Calculated properties

K2Zn2O3 (potassium zinc oxide) (space group P2_1/c) | r²SCAN + spin-orbit coupling | r2SCAN gap with SOC: 2.03 eV
BaTiTeO6 (space group P-31c) | r2SCAN meta-GGA | E_form: -2.48 eV atom⁻¹
wurtzite MgSe (space group P63mc), at 300 K | r²SCAN+rVV10 | lattice thermal conductivity: 23 W/m·K | isotopically pure κ_ph: 26 W/m·K | polycrystalline lattice thermal conductivity (100 nm grain size): 11 W/m·K | phonon thermal diffusivity D_ph: 16 mm²/s | volumetric heat capacity at constant volume: 1.46 MJ/(m³ K) | heat-capacity-weighted anharmonic linewidth-to-frequency ratio in percent: 0.71
Ba2YAg5S6 (barium yttrium silver sulfide) (space group C2/m), (31-1) surface plane, S termination above Ag | r2SCAN meta-GGA | surface energy: 0.44 J/m2